Calculated properties

Q: What does r²SCAN give for tetragonal YCu₁₂ in I4/mmm?
A: The formation energy relative to the convex hull is 15 meV atom⁻¹, the energy of cohesion is 3.99 eV/atom, the DOS at E_F is 0.36 per eV per atom, the band-structure Sommerfeld coefficient γ_band is 10.9 mJ/(mol K²) and the calculated density is 8.43 g/cm3.

Task: estimate the PBEsol+DMFT result for tetragonal NiPtAl₄ in P4/mmm (1:1 superlattice).
Answer: Sommerfeld coefficient 5.784 mJ/(mol K²)

Q: What does PBEsol+DMFT give for W2Au10Zn3Pd in Amm2 (-1% biaxial strain in the (001) plane)?
A: The Sommerfeld coefficient is 16.21 mJ/(mol K²).

Q: What does r²SCAN give for NaYO2 in C2/c?
A: The 50 K vibrational entropy is 4.0 J/(mol K), the 100 K vibrational entropy is 19.2 J/(mol K), the 200 K vibrational entropy is 56.4 J/(mol K), the 298 K vibrational entropy is 87.2 J/(mol K), the 600 K vibrational entropy is 150.8 J/(mol K) and the 1000 K vibrational entropy is 200.4 J/(mol K).

Task: estimate the r²SCAN+rVV10 result for amorphous Nb34Zr30Y20Sc16 oxide (remark: a learned potential made the glass).
Answer: phonon entropy S_ph (T = 300 K) 2.31 k_B per atom and zero point energy E_ZP 68.7 meV atom⁻¹

Q: What does r²SCAN give for monoclinic Pd₃CuSb in P2₁/m?
A: The formation energy relative to the convex hull is 49 meV atom⁻¹, the energy of cohesion is 4.06 eV/atom, the DOS at E_F is 0.28 per eV per atom, the band-structure Sommerfeld coefficient γ_band is 3.30 mJ/(mol K²), the calculated density is 10.79 g/cm3 and the SOC-corrected formation energy is -0.302 eV/atom.

Q: What does PBEsol+DMFT give for tetragonal VNi₈(1 0 0) in I4/mmm (11.1 Å thin film)?
A: The Sommerfeld coefficient is 69.597 mJ/(mol K²).

Q: What does r²SCAN give for NbFe4Sn in F-43m?
A: The formation energy relative to the convex hull is 17 meV atom⁻¹, the energy of cohesion is 4.76 eV/atom, the DOS at E_F is 0.22 per eV per atom, the band-structure Sommerfeld coefficient γ_band is 3.12 mJ/(mol K²), the calculated density is 8.53 g/cm3 and the SOC-corrected formation energy is -0.038 eV/atom.

Task: estimate the r²SCAN result for orthorhombic Pd₃Cu₂Au₃ in Immm.
Answer: formation energy relative to the convex hull 0.0 meV atom⁻¹, energy of cohesion 3.93 eV/atom, DOS at E_F 0.26 per eV per atom, band-structure Sommerfeld coefficient γ_band 4.96 mJ/(mol K²), calculated density 14.35 g/cm3 and SOC-corrected formation energy -0.145 eV/atom

Task: estimate the r²SCAN result for Nb8Sn in I4/mmm.
Answer: formation energy relative to the convex hull 51 meV atom⁻¹, energy of cohesion 6.13 eV/atom, DOS at E_F 1.11 per eV per atom, band-structure Sommerfeld coefficient γ_band 23.58 mJ/(mol K²), calculated density 8.61 g/cm3 and SOC-corrected formation energy -0.050 eV/atom

Task: estimate the PBEsol+DMFT result for rhombohedral iron monoaluminide (FeAl) in R-3m (remark: not the ground state).
Answer: Sommerfeld coefficient 45.06 mJ/(mol K²)

Task: estimate the r²SCAN+rVV10 result for monoclinic Rb₂AcPaTe₄ in P2/m.
Answer: formation energy relative to the convex hull 30 meV atom⁻¹, energy of cohesion 4.23 eV/atom, DOS at E_F 0.29 per eV per atom, band-structure Sommerfeld coefficient γ_band 5.52 mJ/(mol K²), calculated density 5.83 g/cm3 and SOC-corrected formation energy -1.418 eV/atom

Task: estimate the r²SCAN result for rhombohedral Zr₅C₄N in R-3m.
Answer: 50 K vibrational entropy 5 J/(mol K), 100 K vibrational entropy 32 J/(mol K), 200 K vibrational entropy 105 J/(mol K), 298 K vibrational entropy 173 J/(mol K), 600 K vibrational entropy 322 J/(mol K) and 1000 K vibrational entropy 444 J/(mol K)

Task: estimate the r²SCAN result for orthorhombic Mg₃In₄ in Cmmm.
Answer: formation energy relative to the convex hull 0.0 meV atom⁻¹, energy of cohesion 2.23 eV/atom, DOS at E_F 0.36 per eV per atom, band-structure Sommerfeld coefficient γ_band 5.88 mJ/(mol K²) and calculated density 5.43 g/cm3

Q: What does r²SCAN give for AuAsO3 in C2/m?
A: The 50 K vibrational entropy is 11.0 J/(mol K), the 100 K vibrational entropy is 30.0 J/(mol K), the 200 K vibrational entropy is 67.0 J/(mol K), the 298 K vibrational entropy is 99.5 J/(mol K), the 600 K vibrational entropy is 172.5 J/(mol K) and the 1000 K vibrational entropy is 232.5 J/(mol K).

Task: estimate the PBEsol+DMFT result for tetragonal Nb₅WMn₄ in P4/mmm.
Answer: Sommerfeld coefficient 22.74 mJ/(mol K²)

Task: estimate the r²SCAN+U result for BaMn(PO4)F2 in P21/c.
Answer: C_V at 50 K 33.3 J/(mol K), C_V at 100 K 78.3 J/(mol K), C_V at 200 K 135.0 J/(mol K), C_V at 298 K 164.7 J/(mol K), C_V at 600 K 202.5 J/(mol K) and C_V at 1000 K 216.0 J/(mol K)

Q: What does r²SCAN give for tetragonal LaCoGeSi₂ in I4mm?
A: The formation energy relative to the convex hull is 44 meV atom⁻¹, the energy of cohesion is 4.98 eV/atom, the DOS at E_F is 0.36 per eV per atom, the band-structure Sommerfeld coefficient γ_band is 4.25 mJ/(mol K²) and the calculated density is 6.26 g/cm3.

Task: estimate the PBEsol+DMFT result for tetragonal V₆GaNi in P-4m2 (2:2 superlattice).
Answer: Sommerfeld coefficient 34.840 mJ/(mol K²)

Q: What does PBEsol+DMFT give for orthorhombic Ti₂TaAl₅ in Pmmm?
A: The Sommerfeld coefficient is 8.560 mJ/(mol K²).

Task: estimate the r²SCAN+U result for rhombohedral MnHf₄(PO₄)₆ in R-3.
Answer: C_V at 50 K 108 J/(mol K), C_V at 100 K 252 J/(mol K), C_V at 200 K 452 J/(mol K), C_V at 298 K 574 J/(mol K), C_V at 600 K 752 J/(mol K) and C_V at 1000 K 822 J/(mol K)

Q: What does r²SCAN+rVV10 give for LiCdSb in F-43m?
A: The C_V at 50 K is 28.5 J/(mol K), the C_V at 100 K is 51.0 J/(mol K), the C_V at 200 K is 66.6 J/(mol K), the C_V at 298 K is 70.8 J/(mol K), the C_V at 600 K is 73.8 J/(mol K) and the C_V at 1000 K is 74.4 J/(mol K).

Task: estimate the PBEsol+DMFT result for Pd2AsTe in P-6m2.
Answer: Sommerfeld coefficient 4.556 mJ/(mol K²)

Task: estimate the PBEsol+DMFT result for hexagonal Ti₆Bi₂P(10-10) in P-62m (12.5 Å thin film).
Answer: Sommerfeld coefficient 19.350 mJ/(mol K²)